First-principles data

| formula | space group | theory | result |
|---|---|---|---|
| YScSn2 | Pmc21 | r2SCAN | mean Bader charge (Y) 1.52 e; mean Bader charge (Sc) 1.43 e; mean Bader charge (Sn) -1.47 e |
| Hf3 Mn1 Sn2 Zr3 | P-62m | r2SCAN | mean Bader charge (Hf) 0.85 e; mean Bader charge (Zr) 0.95 e; mean Bader charge (Mn) -1.91 e; mean Bader charge (Sn) -1.74 e |
| Y2NiAg | P21/m | r2SCAN | mean Bader charge (Y) 1.54 e; mean Bader charge (Ni) -1.58 e; mean Bader charge (Ag) -1.51 e |
| C13H10N2O2 | P-1 | r2SCAN+rVV10 | mean Bader charge (C) 0.28 e; mean Bader charge (H) 0.15 e; mean Bader charge (O) -1.24 e; mean Bader charge (N) -1.29 e |
| Ga2 Mg7 | P-31m | r2SCAN | mean Bader charge (Mg) 0.55 e; mean Bader charge (Ga) -1.93 e |
| Cr1 O6 Pd1 Sn1 | P42nm | r2SCAN | mean Bader charge (Pd) 1.59 e; mean Bader charge (Cr) 2.11 e; mean Bader charge (Sn) 2.62 e; mean Bader charge (O) -1.05 e |
| Au1 Fe1 Zr4 | P4/mcc | r2SCAN | mean Bader charge (Zr) 0.92 e; mean Bader charge (Fe) -1.99 e; mean Bader charge (Au) -1.68 e |
| VMnRuGa | P4mm | r2SCAN | mean Bader charge (V) 0.90 e; mean Bader charge (Mn) 0.05 e; mean Bader charge (Ru) -0.96 e; mean Bader charge (Ga) 0.02 e |
| Au3 Sn2 Sr1 | C2/m | r2SCAN | mean Bader charge (Sr) 1.43 e; mean Bader charge (Au) -0.71 e; mean Bader charge (Sn) 0.36 e |
| Co1 Ni2 Sc2 | Immm | r2SCAN | mean Bader charge (Sc) 1.51 e; mean Bader charge (Co) -0.68 e; mean Bader charge (Ni) -1.17 e |
| Fe3 Ni1 Si1 | P213 | r2SCAN | mean Bader charge (Fe) 0.27 e; mean Bader charge (Ni) -0.70 e; mean Bader charge (Si) -0.10 e |
| Mo1 Zn5 | Cmmm | r2SCAN | mean Bader charge (Mo) 0.21 e; mean Bader charge (Zn) -0.04 e |
| Mo5 Ta6 W1 | Immm | r2SCAN | mean Bader charge (Ta) 0.58 e; mean Bader charge (W) -0.84 e; mean Bader charge (Mo) -0.53 e |
| Co1 Sc3 Zn1 | Fmmm | r2SCAN | mean Bader charge (Sc) 1.32 e; mean Bader charge (Co) -2.33 e; mean Bader charge (Zn) -1.62 e |
| B2 Rh5 Ti2 Zn1 | P4/mbm | r2SCAN | mean Bader charge (Ti) 1.54 e; mean Bader charge (Rh) -0.66 e; mean Bader charge (Zn) 0.32 e; mean Bader charge (B) -0.05 e |
| Au6 Cs5 Rb1 | Immm | r2SCAN | mean Bader charge (Cs) 0.77 e; mean Bader charge (Rb) 0.79 e; mean Bader charge (Au) -0.77 e |
| Ag4 Sn3 Sr2 Zn1 | P-4m2 | r2SCAN | mean Bader charge (Sr) 1.42 e; mean Bader charge (Ag) -0.57 e; mean Bader charge (Zn) 0.08 e; mean Bader charge (Sn) -0.22 e |
| Au1 Ge1 La1 | P63mc | r2SCAN | mean Bader charge (La) 1.65 e; mean Bader charge (Au) -1.06 e; mean Bader charge (Ge) -0.59 e |
| Cd1 Cl6 K1 Y1 | P-31c | r2SCAN+rVV10 | mean Bader charge (K) 0.88 e; mean Bader charge (Y) 2.19 e; mean Bader charge (Cd) 1.24 e; mean Bader charge (Cl) -0.72 e |
| Ba5 In4 Mg4 | I4/m | r2SCAN | mean Bader charge (Ba) 0.98 e; mean Bader charge (Mg) 1.04 e; mean Bader charge (In) -2.26 e |
| Cs2EuSnCl6 | Fm-3m | r2SCAN+rVV10 | mean Bader charge (Cs) 0.90 e; mean Bader charge (Eu) 1.57 e; mean Bader charge (Sn) 1.35 e; mean Bader charge (Cl) -0.79 e |
| Ni8PdPt6 | C2/m | r2SCAN | mean Bader charge (Ni) 0.34 e; mean Bader charge (Pd) -0.07 e; mean Bader charge (Pt) -0.44 e |
| C12H16Cl2MnN2O3 | P-1 | r2SCAN+rVV10 | mean Bader charge (N) -1.37 e; mean Bader charge (H) 0.22 e; mean Bader charge (Mn) 1.49 e; mean Bader charge (C) 0.25 e; mean Bader charge (O) -1.23 e; mean Bader charge (Cl) -0.75 e |
| Hf2 Ir3 Sc1 | P4/mmm | r2SCAN | mean Bader charge (Sc) 1.63 e; mean Bader charge (Hf) 1.76 e; mean Bader charge (Ir) -1.72 e |